## FrAlTe<sub>2</sub> (space group C2/c, no. 15)
r2SCAN + spin-orbit coupling results
E<sub>g</sub> (r2SCAN+SOC): 2.35 eV

## SrY<sub>2</sub>Si<sub>3</sub>O<sub>10</sub> (space group P-1, no. 2)
r2SCAN + spin-orbit coupling results
E<sub>g</sub> (r2SCAN+SOC): 5.75 eV

## breyite (CaSiO3) (space group P-1)
r2SCAN + spin-orbit coupling results
E<sub>g</sub> (r2SCAN+SOC): 5.55 eV

## LiTcO<sub>2</sub>F<sub>4</sub> (space group P-42<sub>1</sub>m, no. 113)
r2SCAN + spin-orbit coupling results
E<sub>g</sub> (r2SCAN+SOC): 2.95 eV

## NbSe<sub>2</sub>Cl<sub>2</sub> (space group P-1, no. 2)
r2SCAN + spin-orbit coupling results
E<sub>g</sub> (r2SCAN+SOC): 1.18 eV

## C18H13BrN2O (space group P-1)
r2SCAN + spin-orbit coupling results
E<sub>g</sub> (r2SCAN+SOC): 2.92 eV

## Li2ZrCl6 (space group R-3)
r2SCAN + spin-orbit coupling results
E<sub>g</sub> (r2SCAN+SOC): 3.93 eV

## Be(IO<sub>3</sub>)<sub>2</sub> (space group C2/c, no. 15)
r2SCAN + spin-orbit coupling results
E<sub>g</sub> (r2SCAN+SOC): 3.91 eV